Computed values

HSE06 run on Si2ON2 (space group Cmc21), F on O's site (remark: further charges may be stable) finished: transition level above valence band (+1/-1) = 3.92 eV, transition level below conduction band (+1/-1) = 2.67 eV